Simulation summary

r2SCAN predicts that PtInF₆ (P1̄) has a stiffness coefficient c45 of 1.9 GPa, a stiffness coefficient c46 of -0.9 GPa and a stiffness coefficient c56 of 16.5 GPa.

r²SCAN+rVV10 predicts that antifluorite dilithium polonide has a stiffness coefficient c11 of 42.6 GPa, a stiffness coefficient c12 of 15.1 GPa and a stiffness coefficient c44 of 19.6 GPa.

r²SCAN+U predicts that CaVSi₂O₆ (C2/c) has a stiffness coefficient c11 of 216 GPa, a stiffness coefficient c12 of 96.0 GPa, a stiffness coefficient c13 of 64.6 GPa, a stiffness coefficient c22 of 171 GPa, a stiffness coefficient c23 of 57.3 GPa and a stiffness coefficient c33 of 273 GPa.

r2SCAN gives Sr₃Co₂Sn₇ (Cmmm) a stiffness coefficient c11 of 99.9 GPa, a stiffness coefficient c12 of 39.2 GPa, a stiffness coefficient c13 of 33.4 GPa, a stiffness coefficient c22 of 102 GPa, a stiffness coefficient c23 of 30.7 GPa and a stiffness coefficient c33 of 90.9 GPa.

r2SCAN gives ditantalum pentoxide (Cm) a stiffness coefficient c46 of 6.9 GPa.

r²SCAN+rVV10 gives Sn(NH₂)₂F₂ (C2/m) a stiffness coefficient c46 of 1.7 GPa.

r2SCAN gives La₅AlSi₂O₁₃ (Pm) a stiffness coefficient c11 of 193 GPa, a stiffness coefficient c12 of 97.3 GPa, a stiffness coefficient c13 of 78.7 GPa, a stiffness coefficient c22 of 250 GPa, a stiffness coefficient c23 of 94.7 GPa and a stiffness coefficient c33 of 191 GPa.

r2SCAN predicts that antiperovskite Ni₃InN has a stiffness coefficient c11 of 320 GPa, a stiffness coefficient c12 of 144 GPa and a stiffness coefficient c44 of 63.4 GPa.

r²SCAN+rVV10 gives NiC₈H₁₂S₄ (P1̄) a stiffness coefficient c44 of 12.0 GPa, a stiffness coefficient c55 of 6.0 GPa, a stiffness coefficient c66 of 7.0 GPa, a stiffness coefficient c14 of 1.4 GPa, a stiffness coefficient c15 of 0.5 GPa and a stiffness coefficient c16 of -0.2 GPa.

r2SCAN gives CaLaPtCu (Amm2) a stiffness coefficient c44 of 24.4 GPa, a stiffness coefficient c55 of 27.3 GPa and a stiffness coefficient c66 of 22.2 GPa.

r²SCAN+U+rVV10 gives Mn(SO4)(OH)·2H2O (P21/c) a stiffness coefficient c11 of 87.2 GPa, a stiffness coefficient c12 of 34.8 GPa, a stiffness coefficient c13 of 32.0 GPa, a stiffness coefficient c22 of 115 GPa, a stiffness coefficient c23 of 32.7 GPa and a stiffness coefficient c33 of 68.7 GPa.

r2SCAN gives Ca2GeSiN4 (I-4) a stiffness coefficient c16 of 0.0 GPa.

r2SCAN gives Ba4Pd3Ag (Pmm2) a stiffness coefficient c11 of 50.0 GPa, a stiffness coefficient c12 of 24.4 GPa, a stiffness coefficient c13 of 21.1 GPa, a stiffness coefficient c22 of 47.0 GPa, a stiffness coefficient c23 of 23.8 GPa and a stiffness coefficient c33 of 40.7 GPa.

r2SCAN gives MnZn6Ga2 (C2/m) a stiffness coefficient c44 of 18.0 GPa, a stiffness coefficient c55 of 19.0 GPa, a stiffness coefficient c66 of 19.4 GPa, a stiffness coefficient c15 of -2.0 GPa, a stiffness coefficient c25 of -0.8 GPa and a stiffness coefficient c35 of -2.2 GPa.

r2SCAN gives Ca₃BCNCl₂ (Pnma) a stiffness coefficient c11 of 82.4 GPa, a stiffness coefficient c12 of 29.5 GPa, a stiffness coefficient c13 of 45.9 GPa, a stiffness coefficient c22 of 115 GPa, a stiffness coefficient c23 of 31.7 GPa and a stiffness coefficient c33 of 134 GPa.

r2SCAN predicts that Pr₃Cu₄Sn₄ (Immm) has a stiffness coefficient c11 of 154 GPa, a stiffness coefficient c12 of 60.2 GPa, a stiffness coefficient c13 of 46.8 GPa, a stiffness coefficient c22 of 138 GPa, a stiffness coefficient c23 of 35.8 GPa and a stiffness coefficient c33 of 159 GPa.